## B2 CoAl (Pm3̄m)
PET-OMAD-S (machine-learned potential) results
mean linear thermal expansion coefficient at 300 K: 9.593 10⁻⁶/K
mean Grüneisen parameter at 300 K: 1.636
heat capacity at constant pressure at 300 K: 43.46 J/(mol K)
entropy at 298.15 K: 42.36 J/(mol K)
observed: standard entropy 54.4 J/(mol K) (cubic, 298 K)

## Li₇Mn₂O₆F₃ (P3̄1m)
a learned potential, quasi-harmonic to first order, at constant pressure, on a structure that the potential relaxed and DFT didn't results
heat capacity at constant pressure at 300 K by a learned potential: 347 J/(mol K)